r²SCAN with HSE06 band edges run on TmAcWO6 (P312), Zr on Tm's site (remark: further charges may be stable) finished: ZPL (h⁺ capture at q = 0) = 3.61 eV, lattice relaxation energy for hole capture by the 0 charge state = 1.08 eV, average phonon energy for hole capture in charge state 0 = 73 meV, lower-bound Huang-Rhys factor for capture of a hole by the defect with charge 0 = 14.8, classical activation energy for non-radiative capture of a hole by the defect with charge 0 = 1.48 eV, luminescence peak if a centre of charge 0 captures a hole radiatively = 2.53 eV
r²SCAN with HSE06 band edges run on BaSi2P2 (P42mc, #105), vacancy on the P sublattice finished: zero-phonon line energy E_ZPL for capture of an electron by the defect with charge +1 = 0.77 eV, reorganization energy for electron capture by the q = +1 defect = 0.30 eV, mean phonon energy of the q → q − 1 electron-capture transition with q = +1 = 24 meV, lower-bound Huang-Rhys factor for capture of an electron by the defect with charge +1 = 12.3, classical energy barrier to non-radiative electron capture by the defect in charge state +1 = 0.19 eV, luminescence band maximum for radiative capture of an electron by the defect with charge +1 = 0.47 eV
r²SCAN with HSE06 band edges run on CaAlTaO5 (C2/c), Ta vacancy finished: zero-phonon line energy E_ZPL for capture of an electron by the defect with charge -4 = 2.40 eV, reorganization energy for electron capture by the q = -4 defect = 1.16 eV, mean phonon energy of the q → q − 1 electron-capture transition with q = -4 = 58 meV, lower-bound Huang-Rhys factor for capture of an electron by the defect with charge -4 = 20.1, classical energy barrier to non-radiative electron capture by the defect in charge state -4 = 0.33 eV, luminescence band maximum for radiative capture of an electron by the defect with charge -4 = 1.23 eV
r²SCAN+rVV10 with HSE06 band edges run on RbAuSe (Cmcm), Se vacancy finished: ZPL (h⁺ capture at q = -2) = 2.36 eV, lattice relaxation energy for hole capture by the -2 charge state = 0.69 eV, average phonon energy for hole capture in charge state -2 = 8 meV, lower-bound Huang-Rhys factor for capture of a hole by the defect with charge -2 = 86.2, classical activation energy for non-radiative capture of a hole by the defect with charge -2 = 1.01 eV, luminescence peak if a centre of charge -2 captures a hole radiatively = 1.67 eV
r²SCAN+rVV10 with HSE06 band edges run on magnesium mercury cadmium telluride MgHg2Cd2Te5 (I-4m2, #119), vacancy on the Te sublattice, multiplicity 2, Wyckoff letter c, fractional position 0, 0.5, 0.25 finished: ZPL (h⁺ capture at q = -2) = 0.78 eV, lattice relaxation energy for hole capture by the -2 charge state = 0.17 eV, luminescence peak if a centre of charge -2 captures a hole radiatively = 0.61 eV, FWHM at 300 K of the luminescence from hole capture by a centre of charge -2 = 0.22 eV
r²SCAN with HSE06 band edges run on cotunnite hafnia (Pnma, #62), vacancy on the O sublattice, multiplicity 4, Wyckoff letter c, fractional position 0.48, 0.25, 0.84 (remark: further charges may be stable) finished: ZPL (h⁺ capture at q = +1) = 3.63 eV, lattice relaxation energy for hole capture by the +1 charge state = 1.07 eV, average phonon energy for hole capture in charge state +1 = 49 meV, lower-bound Huang-Rhys factor for capture of a hole by the defect with charge +1 = 21.8, classical activation energy for non-radiative capture of a hole by the defect with charge +1 = 1.53 eV, luminescence peak if a centre of charge +1 captures a hole radiatively = 2.56 eV
r²SCAN with HSE06 band edges run on ζ-niobium(V) oxide, Mo atom occupying a Nb lattice site (remark: further charges may be stable) finished: ZPL (h⁺ capture at q = 0) = 3.14 eV, lattice relaxation energy for hole capture by the 0 charge state = 0.77 eV, average phonon energy for hole capture in charge state 0 = 83 meV, lower-bound Huang-Rhys factor for capture of a hole by the defect with charge 0 = 9.3, classical activation energy for non-radiative capture of a hole by the defect with charge 0 = 1.85 eV, luminescence peak if a centre of charge 0 captures a hole radiatively = 2.38 eV
r²SCAN with HSE06 band edges run on MgSn(BO3)2 (R-3, #148), Sn-on-Mg antisite (remark: further charges may be stable) finished: ZPL (h⁺ capture at q = 0) = 3.96 eV, lattice relaxation energy for hole capture by the 0 charge state = 1.23 eV, average phonon energy for hole capture in charge state 0 = 73 meV, lower-bound Huang-Rhys factor for capture of a hole by the defect with charge 0 = 16.8, classical activation energy for non-radiative capture of a hole by the defect with charge 0 = 1.51 eV, luminescence peak if a centre of charge 0 captures a hole radiatively = 2.73 eV
r²SCAN with HSE06 band edges run on copper beryllium gallium selenide CuBeGaSe3 (Cm, #8), vanadium atom occupying a Cu lattice site (remark: further charges may be stable) finished: ZPL (h⁺ capture at q = 0) = 1.35 eV, lattice relaxation energy for hole capture by the 0 charge state = 0.15 eV, average phonon energy for hole capture in charge state 0 = 35 meV, lower-bound Huang-Rhys factor for capture of a hole by the defect with charge 0 = 4.4, classical activation energy for non-radiative capture of a hole by the defect with charge 0 = 2.32 eV, luminescence peak if a centre of charge 0 captures a hole radiatively = 1.19 eV
r²SCAN with HSE06 band edges run on magnesium cadmium oxide MgCdO2 (R3m, #160), N atom occupying an O lattice site, Wyckoff position 3a (0, 0, 0.89) finished: ZPL (h⁺ capture at q = -1) = 1.98 eV, lattice relaxation energy for hole capture by the -1 charge state = 0.47 eV, average phonon energy for hole capture in charge state -1 = 48 meV, lower-bound Huang-Rhys factor for capture of a hole by the defect with charge -1 = 9.8, classical activation energy for non-radiative capture of a hole by the defect with charge -1 = 1.23 eV, luminescence peak if a centre of charge -1 captures a hole radiatively = 1.51 eV
r²SCAN+rVV10 with HSE06 band edges run on K2NiF4-type rubidium tetrachlorocadmate, native Cl interstitial finished: zero-phonon line energy E_ZPL for capture of an electron by the defect with charge 0 = 3.09 eV, reorganization energy for electron capture by the q = 0 defect = 1.83 eV, mean phonon energy of the q → q − 1 electron-capture transition with q = 0 = 28 meV, lower-bound Huang-Rhys factor for capture of an electron by the defect with charge 0 = 65.5, classical energy barrier to non-radiative electron capture by the defect in charge state 0 = 0.22 eV, luminescence band maximum for radiative capture of an electron by the defect with charge 0 = 1.26 eV
r²SCAN with HSE06 band edges run on LaZnPO (P4/nmm, #129), O-on-P antisite finished: ZPL (h⁺ capture at q = -1) = 0.87 eV, lattice relaxation energy for hole capture by the -1 charge state = 0.41 eV, average phonon energy for hole capture in charge state -1 = 27 meV, lower-bound Huang-Rhys factor for capture of a hole by the defect with charge -1 = 15.1, classical activation energy for non-radiative capture of a hole by the defect with charge -1 = 0.13 eV, luminescence peak if a centre of charge -1 captures a hole radiatively = 0.46 eV